Computed values

GGA-PBEsol gives Mg₅PbSe₆ (C2/m) a lowest optical-branch frequency at the BZ center (negative for an imaginary mode) of 67.17 1/cm, a direction-averaged optical dielectric constant of 8.254 and a polarization-averaged long-wavelength refractive index of 2.873.
r2SCAN meta-GGA predicts that Ti4Ga3Hg (I4/mmm) (on the lattice of Ti4Cu3Hg) has a lowest optical-branch frequency at the BZ center (negative for an imaginary mode) of 102.2 1/cm.